Computed values

VCrPd14 [P4/mmm] by DFT-r2SCAN → Cr quadrupolar coupling magnitude 5.32 MHz, highest nuclear quadrupole resonance frequency of chromium 2.66 MHz
MoBaF6 [P-1] by r2SCAN+U → bandgap pressure coefficient αP -31.6 meV/GPa, theoretical volume deformation potential of the band gap aV 1.35 eV, theoretical rate of change of the minimum vertical gap with the natural logarithm of volume 0.89 eV, logarithmic volume derivative of the magnetic moment 0.01, modulus of hydrostatic compression 42.7 GPa
AgGeO5As [C2/c] by DFT-r2SCAN → elastic constant C44 15.8 GPa, elastic constant C55 84.7 GPa, elastic constant C66 40.9 GPa, elastic constant C15 23.3 GPa, elastic constant C25 5.4 GPa, elastic constant C35 -20.4 GPa
SnAl4S7 [Pc] by DFT-r2SCAN → Al-projected ⟨ωph⟩ 329 cm-1, Sn-projected ⟨ωph⟩ 84 cm-1, S-projected ⟨ωph⟩ 253 cm-1
MoTi3CN3 [R3m] by DFT (LDA) → density of states within about 0.2 eV of the Fermi energy 0.416 states/eV per atom
Al(111) on PtSi(011) by r2SCAN+rVV10 (remark: this method failed its lab check) → interfacial cleavage energy 1.95 J/m2, interfacial work of adhesion (bounded above by 2γ of the metal) 1.95 J/m2
V2SiMoC4 [P3m1], -1.5% biaxial strain in the (0001) plane by DFT-r2SCAN → strain perpendicular to the (0001) plane 1.383 %
NiAu3In2 [P-3m1] by DFT-HSE06 → density of states within about 0.2 eV of the Fermi energy 0.258 states/eV per atom
Al6RhSr [P4/mmm] by DFT-r2SCAN → DOS at the Fermi level 0.32 per eV per atom
kesterite ZnAg2GeS4 by DFT-r2SCAN → vibrational free energy at 50 K 34 meV per atom, vibrational free energy at 100 K 29 meV per atom, vibrational free energy at 200 K 8 meV per atom, vibrational free energy at 298 K -24 meV per atom, vibrational free energy at 600 K -162 meV per atom, vibrational free energy at 1000 K -404 meV per atom
K2TlUBr6 [C2/m] by r2SCAN+U → absolute local spin moment on U including SOC 2.66 Bohr magnetons, net spin moment μS from a spin-orbit calculation 2.90 μB per formula unit
Al3Mn4V2 [P-3m1] by r2SCAN + spin-orbit coupling → orbital contribution to the V magnetic moment with spins oriented along the c axis -0.021 Bohr magnetons, V orbital magnetic moment (spin quantization axis along a) -0.019 Bohr magnetons